Calculated properties

Calculations on Cd7STe6 in No. 119 with PET-OMat-S (machine-learned potential) yield an elastic constant C44 of 19.60 GPa, a ν (Hill average) of 0.327, a longitudinal sound speed in the polycrystalline material of 3.196 km/s, a shear sound speed (polycrystalline) of 1.619 km/s and a ΘD (elastic) of 165.6 K.

With MACE-MPA-0 (machine-learned potential), we obtain for MgPtAu6 in No. 139 an elastic constant C44 of 34.85 GPa, a ν (Hill average) of 0.398, a longitudinal sound speed in the polycrystalline material of 3.188 km/s, a shear sound speed (polycrystalline) of 1.314 km/s and a ΘD (elastic) of 170.2 K.

With MACE-MPA-0 (machine-learned potential), we obtain for K2MgSiS4 in No. 121 an elastic constant C44 of 8.39 GPa, a highest Gamma-point phonon wavenumber of the calculated cell of 475.5 cm⁻¹, a ν (Hill average) of 0.283, a longitudinal sound speed in the polycrystalline material of 4.442 km/s, a shear sound speed (polycrystalline) of 2.443 km/s and a ΘD (elastic) of 280.1 K.

With PET-OMAD-S (machine-learned potential), we obtain for PdZrSb2 in No. 129 an elastic constant C44 of 47.10 GPa, a ν (Hill average) of 0.342, a longitudinal sound speed in the polycrystalline material of 4.174 km/s, a shear sound speed (polycrystalline) of 2.044 km/s and a ΘD (elastic) of 249.7 K.

Calculations on Mg2CdZnO4 in P3m1 with MACE-MPA-0 (machine-learned potential) yield an elastic constant C44 of 27.77 GPa, a ν (Hill average) of 0.362, a longitudinal sound speed in the polycrystalline material of 5.754 km/s, a shear sound speed (polycrystalline) of 2.678 km/s and a ΘD (elastic) of 378.5 K.

With MACE-MPA-0 (machine-learned potential), we obtain for SrMnWO6 in No. 149 an elastic constant C44 of 29.40 GPa, a ν (Hill average) of 0.303, a longitudinal sound speed in the polycrystalline material of 5.004 km/s, a shear sound speed (polycrystalline) of 2.659 km/s and a ΘD (elastic) of 366.8 K.

Calculations on RbTlSc2Te4 in P-6m2 with SevenNet-0 (machine-learned potential) yield an elastic constant C44 of 11.66 GPa, a ν (Hill average) of 0.306, a longitudinal sound speed in the polycrystalline material of 2.781 km/s, a shear sound speed (polycrystalline) of 1.470 km/s and a ΘD (elastic) of 151.7 K.

Calculations on Ni2CuIn4 in No. 166 (on the lattice of Ni2AuIn4) with SevenNet-0 (machine-learned potential) yield an elastic constant C44 of 23.16 GPa, a ν (Hill average) of 0.369, a longitudinal sound speed in the polycrystalline material of 3.362 km/s, a shear sound speed (polycrystalline) of 1.533 km/s and a ΘD (elastic) of 189.5 K.

Calculations on ZrV2N in No. 129 with PET-MAD-S 1.6 (machine-learned potential) yield an elastic constant C44 of 35.38 GPa, a ν (Hill average) of 0.340, a longitudinal sound speed in the polycrystalline material of 6.611 km/s, a shear sound speed (polycrystalline) of 3.255 km/s and a ΘD (elastic) of 462.3 K.

Calculations on ordered InP0.5As0.5 in No. 123 with PET-OMAD-S (machine-learned potential) yield an elastic constant C44 of 18.44 GPa, a ν (Hill average) of 0.302, a longitudinal sound speed in the polycrystalline material of 4.139 km/s, a shear sound speed (polycrystalline) of 2.205 km/s and a ΘD (elastic) of 263.8 K.

Calculations on Ca3PIBr2 in P4/mmm with SevenNet-0 (machine-learned potential) yield an elastic constant C44 of 13.28 GPa, a ν (Hill average) of 0.291, a longitudinal sound speed in the polycrystalline material of 4.512 km/s, a shear sound speed (polycrystalline) of 2.448 km/s and a ΘD (elastic) of 258.3 K.

With MACE-MPA-0 (machine-learned potential), we obtain for La2ScInO in No. 123 an elastic constant C44 of 49.44 GPa, a ν (Hill average) of 0.308, a longitudinal sound speed in the polycrystalline material of 4.231 km/s, a shear sound speed (polycrystalline) of 2.230 km/s and a ΘD (elastic) of 258.3 K.